KPtO6I (P312) (+0.75% biaxial strain in the (11-20) plane) was studied in DFT-r2SCAN, where its perpendicular strain ε⊥ along the (112̄0) normal equals -0.475 %.
Within DFT-HSE06, ClF₆K (R3̄m) (under biaxial strain of +1.6% in the (112̄0) plane) is found to have a perpendicular strain ε⊥ along the (112̄0) normal of -0.983 %.
Ca4N2ClI (R-3m) (+1.2% biaxial strain in the (11-20) plane) was studied in DFT-HSE06, where its perpendicular strain ε⊥ along the (112̄0) normal equals -0.551 %.